First-principles data

We ran DFT-r2SCAN on Sn3AlTi2 [Amm2] and found that its real part of the dielectric function at 633 nm is 11 and its imaginary permittivity ε″ at 633 nm is 23. When Sn10Cd11Li18S38 [P1] is calculated with DFT-r2SCAN, the magnetic moment per atom is 0.0 Bohr magnetons per atom. When AlBi2S4I [C2/m] (ε_biax = +1% in the (001) plane) is calculated with DFT-r2SCAN, the cell volume per atom is 27 Å3/atom. When Co2VNbSi2 [Pm] is calculated with DFT-r2SCAN, the formation energy from the elements is -0.6 eV per atom. We ran DFT-r2SCAN on Ru2PdPt [P2/m] (remark: with spin-orbit coupling) and found that its ΔE vs. competing phases is 42 meV/atom. When Ac2PbS4 [I-42d] is calculated with r2SCAN+rVV10, the energy spacing of the two uppermost valence bands is 0.00 eV. When amorphous 58.2SnO2–21.3Al2O3–20.6Ga2O3 (mol%) is calculated with DFT-r2SCAN (remark: a learned potential made the glass), the ε(0) is 12.026. We ran r2SCAN+rVV10 on amorphous Hf80Ta15Zr5 oxide (remark: a learned potential made the glass) and found that its minimum thermal conductivity at 300 K (Cahill-Pohl model) is 0.90 W/mK, its high-T Cahill-Watson-Pohl minimum thermal conductivity is 1.0 W/mK, its longitudinal acoustic velocity is 4.68 km/s and its v_T is 2.42 km/s.